DFT results

Mg₄Pd₄Pt₅ in I4/m, no. 87
functional: r²SCAN
(ρλ)_max (worst transport axis): 15.9 ×10⁻¹⁶ Ω m²

Ca₃Ce₂P₆Pa in C2/m, no. 12
functional: r²SCAN
magnetization M: 0.08 Bohr magnetons per atom

Pb2Mg2S3Se in R-3m
functional: HSE06
cell volume per atom: 22.6 Å3/atom

BaCaPd₂Zn₂ in P3̄m1, no. 164
functional: r²SCAN
electric field gradient Vzz at Zn: 6.54 ×10²¹ V/m²
(Vxx − Vyy)/Vzz at the Zn site: 0.00
magnitude of e²qQ/h at the Zn site: 19.3 MHz
highest ν_NQR(Zn): 5.79 MHz

Ge₃Pb₄Sn in R3m, no. 160
functional: r²SCAN
DOS within ~0.2 eV of EF: 0.154 states/eV per atom

Cs₂O₅Pu in P4/mmm, no. 123
functional: r2SCAN+rVV10
electric field gradient Vzz at Cs: 10.8 ×10²¹ V/m²
(Vxx − Vyy)/Vzz at the Cs site: 0.68
magnitude of e²qQ/h at the Cs site: 0.899 MHz
highest ν_NQR(Cs): 0.183 MHz

AuPd₂Sr in R3̄m, no. 166
functional: r²SCAN
elastic shear modulus: 37.4 GPa
Young's modulus: 99.9 GPa
negative ratio of transverse to axial strain: 0.33
density: 10.2 g/cm^3
bulk modulus B: 101 GPa
universal anisotropic index: 0.37

GaAs/GaAsP (P content 56.25%) interface (substrate: GaAs₀.₄₃₇₅P₀.₅₆₂₅(001))
functional: HSE06 with spin–orbit coupling
conduction band lineup (second layer measured from the first layer): 0.241 eV
valence band lineup (first layer measured from the second layer): 0.365 eV
calculated bandgap of the first layer: 1.42 eV
calculated bandgap of the second layer: 2.02 eV

AsNa in P2₁2₁2₁, no. 19, neutral Na vacancy defect, under Na-rich growth conditions, 4a site at x = 0.15, y = 0.34, z = 0.79
functional: r²SCAN
unrelaxed defect formation energy: 1.73 eV

O₃VZn(101) slab in Cmcm, no. 63, O3VZn termination above O3VZn
functional: r2SCAN+U
height of occupied surface states above the valence-band maximum (VBM): 0.12 eV
energy of the lowest unoccupied surface state below the CBM: 0.39 eV
isotropic part of the surface stress tensor (positive for tension): 1.7 N/m

RhV in P2/m, no. 10
functional: r2SCAN+SOC
calculated Eg: 0.00 eV

Zr2O(AsO4)2 in C2/m
functional: HSE06
calculated direct band gap: 6.45 eV
calculated band gap in the presence of spin-orbit coupling: 6.36 eV

NbS₃-HP in P2₁/m, no. 11, neutral S vacancy defect, in the sulfur-rich limit, 2e position at fractional coordinates 0.84, 0.25, 0.93
functional: r2SCAN+rVV10
formation energy: 0.97 eV

Nb3MoGa in Imma
functional: r²SCAN
color coordinate L*: 84
a* value: -1
b* (CIELAB color): 5
chroma C*: 5

MoNi4Pt3 in I4/mmm
functional: r²SCAN
electric field gradient Vzz at Mo: 4.56 ×10²¹ V/m²
(Vxx − Vyy)/Vzz at the Mo site: 0.00
magnitude of e²qQ/h at the Mo site: 2.43 MHz
highest ν_NQR(Mo): 0.728 MHz
electric field gradient Vzz at Ni: 1.08 ×10²¹ V/m²

β-Ga₂O₃, complex formed by an O interstitial and an O interstitial
functional: PBE0
binding energy for (Oᵢ-Oᵢ)•• from Oᵢ• + Oᵢ• (energy released on pairing): 0.02 eV
binding energy for (Oᵢ-Oᵢ)× from Oᵢ× + Oᵢ× (energy released on pairing): 0.25 eV
binding energy for (Oᵢ-Oᵢ)′′ from Oᵢ′′ + Oᵢ× (energy released on pairing): 1.06 eV

Cs₂Sb in Pnma, no. 62
functional: r2SCAN with spin–orbit coupling
hole-band spin splitting: 0.00 meV
α (VB spin splitting): 0.00 eV Å
conduction-electron spin splitting: 0.00 meV
spin-splitting coefficient α for conduction electrons: 0.00 eV Å

Au₈Mn₂Zn in C2/m, no. 12
functional: r²SCAN
mean net atomic charge of Mn from Bader analysis: 1.03 e
mean net atomic charge of Au from Bader analysis: -0.34 e
mean net atomic charge of Zn from Bader analysis: 0.69 e

Fm-3m Au(110) on P4mm PbTiO3(210), fit 2
functional: r2SCAN+rVV10
minimum distance across the interface d_min: 2.17 Å
interfacial dipole: 0.375 eV

AlNb₁₄Sn in P4/mmm, no. 123
functional: r²SCAN
mean net atomic charge of Nb from Bader analysis: 0.08 e
mean net atomic charge of Al from Bader analysis: -0.22 e
mean net atomic charge of Sn from Bader analysis: -0.92 e

C₁₁H₁₀N₂O₃S in P1̄, no. 2
functional: r2SCAN+rVV10
splitting of the top two valence bands: 0.17 eV

Fe₂GaMn in I4/mmm, no. 139
functional: r²SCAN
Im ε_inter at ħω = 3 eV: 16
Im ε_inter at ħω = 5 eV: 7.2

La2PdPtSn4 in Pm
functional: r²SCAN
color coordinate L*: 76
a* value: 0.00
b* (CIELAB color): 2
chroma C*: 2

Rh₄Sn₂Sr in P4₂/mnm, no. 136
functional: r²SCAN
DOS at the Fermi level (SOC included): 0.46 per eV per atom